Simulation summary

Crystal, Space group, Method, Heat capacity at constant volume (50 K) [J/(mol K)], Heat capacity at constant volume (100 K) [J/(mol K)], Heat capacity at constant volume (200 K) [J/(mol K)], Heat capacity at constant volume (298 K) [J/(mol K)], Heat capacity at constant volume (600 K) [J/(mol K)], Heat capacity at constant volume (1000 K) [J/(mol K)]
Al2MgCl8, C2/c, r2SCAN+rVV10, 82, 153, 218, 243, 265, 271
KHg(CN)2Cl·H2O, Pnma, r2SCAN+rVV10, 66, 116, 165, 185, 206, 221
clinopyroxene MnCaGe2O6, -, r2SCAN+U, 26, 81, 152, 188, 229, 242
CuSc5Se8, F-43m, DFT (r2SCAN), 111, 228, 308, 329, 344, 347